compound & space group & functional & root-mean-square displacement of In along one axis at 298 K by r2SCAN [Å] \\
\hline
rhombohedral Zn$_3$InAlO$_6$ & R3m, No. 160 & r2SCAN, harmonic & 0.0675 \\